Simulation summary

Y2Cr4Si3C3 in C2/c, #15 was studied in r²SCAN, where its magnetic moment equals 0.00 μB per formula unit.
KLi(NO3)2 in P-4, #81 was studied in r²SCAN, where its net magnetic moment equals 0.00 μB per formula unit.
Within r²SCAN, Li2Mg6Cu in P-62m, #189 is found to have a total spin moment of 0.00 μB/formula unit.
Ca2Bi in I4/mmm, #139 was studied in r²SCAN+rVV10, where its total moment μ_tot equals 0.00 μB per formula unit.
Within r²SCAN+rVV10, CeNH in R-3m, #166 is found to have a magnetic moment per formula unit of 0.00 μB.
SrPt6B4 in P-3m1, #164 was studied in r²SCAN, where its net magnetic moment equals 0.00 μB per formula unit.
Li2SiS3 in Cmc21 was studied in r²SCAN, where its net moment per formula unit equals 0.00 μB.
Within rVV10+SOC, Pb2NiF6 in P-3 is found to have a net moment per formula unit of 2.00 μB.
Lu3BO6 in Cmc21, #36 was studied in GGA-PBE, where its total magnetic moment equals 0.00 μB per formula unit.
Within r²SCAN, K2RuH6 in Fm-3m, #225 (remark: the magnetic order is undecided) is found to have a net magnetic moment of 0.00 μB/formula unit.
ZnSiO3 in Cm, #8 was studied in r²SCAN, where its total magnetic moment equals 0.00 μB per formula unit.
Within r²SCAN+rVV10, BaBe2N2 in I4/mcm is found to have a total spin moment per formula unit of 0.00 μB.
CsRbSe in P41, #76 was studied in r²SCAN+rVV10, where its magnetic moment equals 0.00 μB per formula unit.
Within r²SCAN, Ca2BeCrN4 in I-4 is found to have a magnetic moment of 0.00 μB/formula unit.
K2ZrSnTe4 in C2/c, #15 was studied in r²SCAN+rVV10, where its total spin moment equals 0.00 μB per formula unit.
FeV2S4 in C2/m, #12 was studied in r²SCAN (remark: other calculations of this phase find no net moment), where its total magnetic moment per formula unit equals 4.21 μB.
ScNbVB6 in P-6m2, #187 was studied in r²SCAN, where its magnetic moment equals 0.00 μB/formula unit.
BaScCu8 in P6/mmm, #191 was studied in r²SCAN, where its net magnetic moment equals 0.00 μB/formula unit.
Within r²SCAN+rVV10, CsNO2 in P3121 is found to have a net moment per formula unit of 0.00 μB.
Li2TiO3 in Fddd, #70 was studied in r²SCAN, where its total spin moment equals 0.00 μB/formula unit.
Within HSE06+D3, Sr3CaH4Br4 in P4mm, #99 is found to have a magnetic moment of 0.00 μB per formula unit.
Within r²SCAN+rVV10, Cs2BaF4 in Pnma is found to have a net magnetic moment of 0.00 μB per formula unit.
Within r²SCAN+SOC, Sr2LaFe3O9 in P-3m1, #164 (remark: other calculations of this phase find no net moment) is found to have a total spin moment of 11.99 μB per formula unit.
BaV3O8 in P21/m, #11 was studied in r²SCAN (remark: other calculations of this phase find no net moment), where its magnetic moment equals 1.00 μB/formula unit.
Within r²SCAN, LaCoNiAs2 in I-4m2 (remark: doubtful: it relaxed to a cell whose proportions differ from the given one's by over 8%; other calculations of this phase find no net moment) is found to have a total spin moment of 1.79 μB per formula unit.
Within PBE+U, LiCr2O4 in P21/c, #14 is found to have a net magnetic moment of 5.00 μB per formula unit.
Within r²SCAN, MgAlCrS4 in Imma, #74 is found to have a magnetic moment of 0.00 μB per formula unit.
Within r²SCAN+U+rVV10, MnScInBr6 in P312 is found to have a net moment per formula unit of 0.00 μB.
Th3P2N2 in R-3m, #166 was studied in r²SCAN, where its magnetic moment equals 0.00 μB per formula unit.
CoMoN2 in P63mc, #186 was studied in GGA-PBEsol (remark: another spin order may be lower), where its total spin moment equals 0.84 μB/formula unit.
Within PBEsol+SOC, Cr2FePtNi2 in P4mm, #99 (remark: another spin order may be lower) is found to have a M_tot per f.u. of 3.25 Bohr magnetons.
Ni3CrMo2O12 in P-1, #2 was studied in r²SCAN+D4, where its total magnetic moment per formula unit equals 0.00 μB.